{"compound": "Ta6WMo", "space_group": "I4/mmm", "system": "+1% biaxial strain in the (110) plane, other dimensions held", "method": "DFT-PBEsol", "density of states N(E) averaged over approximately EF ± 0.2 eV [states/eV per atom]": 1.100, "energy relative to the unstrained structure [meV atom⁻¹]": 5.298, "average in-plane stress (tensile positive) [GPa]": 4.872}
{"compound": "MnPdPtCu", "space_group": "F-43m", "method": "DFT-r2SCAN", "Cu 3d electron count per atom (filled states)": 9.8, "band center ε_3d − EF of occupied Cu states [eV]": -2.30}
{"compound": "AgPdTe3", "space_group": "P-1", "method": "r2SCAN+rVV10", "ρλ along the worst axis [×10⁻¹⁶ Ω m²]": 65.4}
{"compound": "Sr2Rh2Cu3", "space_group": "C2/m", "method": "DFT-r2SCAN", "ρλ along the worst axis [×10⁻¹⁶ Ω m²]": 43.5}
{"compound": "Cu2HgSnS4", "space_group": "I-42m", "system": "(110) surface, ending in Cu2S2 over HgSnS2", "method": "DFT-r2SCAN", "WF [eV]": 5.6}
{"compound": "LaY2Ni6", "space_group": "P6/mmm", "method": "r2SCAN with spin–orbit coupling", "orbital moment μL of Ni for spins parallel to the c axis [Bohr magnetons]": 0.037, "orbital moment μL of Ni for spins parallel to the a axis [Bohr magnetons]": 0.018}
{"compound": "Bi2NiO6", "space_group": "P4_2/mnm", "system": "at 600 K", "method": "r2SCAN+U", "frequency at 50% cumulative lattice thermal conductivity for 100 nm grains [cm-1]": 71, "frequency at 90% cumulative lattice thermal conductivity for 100 nm grains [cm-1]": 191}
{"compound": "LaTc4Ge2", "space_group": "Cmmm", "method": "DFT-r2SCAN", "magnitude of the Ge quadrupole coupling constant [MHz]": 34.8, "highest ν_NQR(Ge) [MHz]": 5.79}